Calculated properties

r2SCAN+U predicts that neutral V_{O} in erbium chromium oxide ErCrO4 [No. 98] (O-rich) has a change in net magnetisation with 4f moments omitted of 2 μ_B.